First-principles data

With DFT-PBE, we obtain for CsNiP3O9 [R3, no. 146] a volume of the unit cell (hexagonal axes) of 693.8 Å³ and a number of formula units Z of 3.

Calculations on Ti2ZrMoC4 [Pmmm] with BEEF-vdW yield a cell volume V (Z = 1) of 87.57 Å³ and a volume per atom of 10.95 Å³.

Calculations on Ba2Zn3Ga5 [P-4m2, no. 115] with r²SCAN+rVV10 yield a unit cell volume of 216.6 Å³, a number of atoms in the cell of 10 and a volume per atom of 21.66 Å³.

Calculations on Pt2SeBr2 [I-4m2, no. 119] with r²SCAN+rVV10 yield a unit cell volume (Z = 2) of 242.9 Å³.

With GFN1-xTB (tight binding), we obtain for TiC [P6_3/mmc, no. 194] a unit cell volume (Z = 2) of 46.32 Å³ and a volume per atom of 11.58 Å³.

Calculations on A15 V3Ir [Pm-3n] with vdW-DF-cx yield a conventional cell volume (8 atoms) of 106.2 Å³.

With SCAN, we obtain for Cs4Zn2SnSi [Amm2, no. 38] a cell volume of 650.3 Å³ and a number of formula units Z of 2.

With DFT (LDA), we obtain for InAlP2 [R3m, no. 160] a unit cell volume (hexagonal axes) of 537.0 Å³ and a number of formula units Z of 6.

Calculations on IrCo6Ni5 [Immm, no. 71] with DFT (r2SCAN) yield a unit cell volume (Z = 2) of 265.1 Å³ and a volume per atom of 11.05 Å³.

Calculations on Ge [R-3m, no. 166] with GFN1-xTB (tight binding) yield a cell volume V (hexagonal axes, 3 atoms) of 59.38 Å³.

With DFT (r2SCAN), we obtain for Ir12Zn12B [Cm, no. 8] a unit cell volume (100 atoms) of 1370 Å³.

Calculations on Ba2Pd8As [Amm2, no. 38] with DFT (r2SCAN) yield a cell volume of 438.5 Å³ and a number of atoms in the cell of 22.

Calculations on WC-type TaN with PW91 yield a cell volume (2 atoms) of 21.84 Å³.

Calculations on AlVRe2 [F-43m, no. 216] with CHGNet 0.3.0 (machine-learned potential) yield a conventional cell volume (Z = 4) of 228.9 Å³.

With hybrid DFT (HSE06), we obtain for CaRu2BSi2 [P4/mmm, no. 123] a unit cell volume of 88.87 Å³, a number of atoms in the cell of 6 and a volume per atom of 14.81 Å³.

Calculations on SiC2N4 [Pn-3m, no. 224] with hybrid DFT (HSE06) yield a unit cell volume of 292.2 Å³ and a number of atoms in the cell of 14.

Calculations on TiFeCuGa [F-43m, no. 216] with DFT (r2SCAN) yield a volume of the unit cell (16 atoms) of 209.9 Å³.

Calculations on KCo2F6 [F-43m, no. 216] with r²SCAN+U yield a cell volume V of 491.0 Å³, a number of atoms in the cell of 36 and a volume per atom of 13.64 Å³.

With PBE+U, we obtain for Cs3LuV2O8 [P-3m1, no. 164] a conventional cell volume (14 atoms) of 273.0 Å³.

Calculations on Sn7Te [Fm-3m, no. 225] with MACE-MPA-0 (machine-learned potential) yield a cell volume (32 atoms) of 891.0 Å³.

Calculations on Ti4ZrC4 [I4/m, no. 87] with GFN1-xTB (tight binding) yield a volume of the conventional unit cell (18 atoms) of 201.6 Å³.

Calculations on PrFe4P12 [Im-3, no. 204] with DFT-PBE yield a cell volume of 478.7 Å³, a number of formula units Z of 2 and a volume per atom of 14.08 Å³.

With vdW-DF3-opt2, we obtain for Nb2FeNiSn2 [I-42d] a volume of the conventional unit cell of 417.9 Å³ and a number of formula units Z of 4.

With HSEsol, we obtain for CaFeSi2O6 [C2/c, no. 15] a volume of the unit cell of 441.6 Å³, a number of formula units Z of 4 and a volume per atom of 11.04 Å³.

With PET-OMAD-S (machine-learned potential), we obtain for Ge2BO3Br [P321, no. 150] a unit cell volume (7 atoms) of 115.2 Å³.

With r²SCAN+D3(BJ), we obtain for SrLa2SnO6 [P2_1/c, no. 14] a conventional cell volume (Z = 2) of 309.3 Å³.

Calculations on CaPtGa [P63/mmc] with DFT (r2SCAN) yield a unit-cell volume of 127.0 Å³, a number of formula units Z of 2 and a volume per atom of 21.17 Å³.

Calculations on Hf3CN2 [C2/m, no. 12] with DFT-PBE yield a unit-cell volume (Z = 2) of 143.6 Å³.

With DFT-PBEsol, we obtain for CoPt5 [P4/mmm] a conventional cell volume (6 atoms) of 86.12 Å³.

Calculations on Mg4Nb2O9 [P6_3/m, no. 176] with DFT (r2SCAN) yield a volume of the unit cell of 331.7 Å³ and a number of formula units Z of 2.

Calculations on Al4Si2O8(OH)F3 [Pc, no. 7] with DFT (r2SCAN) yield a volume of the conventional unit cell of 345.8 Å³, a number of formula units Z of 2 and a volume per atom of 9.100 Å³.

With PBE+D3(BJ), we obtain for HgGaO2 [P4mm] a unit cell volume (Z = 1) of 59.25 Å³.